Simulation summary

MnZrO3 (R-3); r2SCAN+U; magnitude of the Zr quadrupole coupling constant: 29.5 MHz; highest Zr NQR frequency: 8.84 MHz; EFG Vzz (O): -2.13 ×10²¹ V/m²; EFG asymmetry (O): 0.85; magnitude of the O quadrupole coupling constant: 1.32 MHz; highest O NQR frequency: 0.358 MHz
BaCrS3 (Pnma); DFT-r2SCAN; magnitude of the Cr quadrupole coupling constant: 9.22 MHz; highest Cr NQR frequency: 4.61 MHz
C15H18ClNO2 (P2_1); r2SCAN+rVV10; magnitude of the Cl quadrupole coupling constant: 67.4 MHz; highest Cl NQR frequency: 33.8 MHz
Zr2FeNiSb2 (I-42d); DFT-r2SCAN; magnitude of the Sb quadrupole coupling constant: 64.0 MHz; highest Sb NQR frequency: 17.4 MHz